Simulation summary

[DFT (LDA)] CdI2-type HfSe2: volume of the conventional unit cell (Z = 1) = 69.90 Å³